1. La2Mn3Si2 (P21/c): DFT (PBE) (remark: another spin order may be lower) net magnetic moment 2.72 μB per formula unit
2. potassium indium iodide KInI2 (P4/mmm, tetragonal): DFT (r2SCAN) net magnetic moment 0.00 μB per formula unit
3. defect stannite zinc gallium selenide (I-42m, tetragonal): r²SCAN+rVV10 total spin moment per formula unit 0.00 μB
4. titanium nickel antimonide Ti5NiSb3 (P6_3/mcm, hexagonal): DFT (r2SCAN) (remark: the magnetic order is undecided) total spin moment per formula unit 0.00 μB